DFT results

Crystal & Space group & System & Theory & Ru Mössbauer shift δ (w.r.t. Ru metal) [mm/s] & eQV_zz(Ru) [mm/s] & EFG Vzz (Ru) [×10²¹ V/m²] & Ru-site field-gradient asymmetry parameter \\
\hline
C16H16NO2Ru & P-1 & 99Ru Mössbauer spectrum & r²SCAN+rVV10 & -0.29 & 0.84 & 10.9 & 0.76 \\
Ru4CaP12 & Im-3, No. 204 & 99Ru Mössbauer parameters & DFT-r2SCAN & -0.22 & 0.75 & 9.71 & 0.00 \\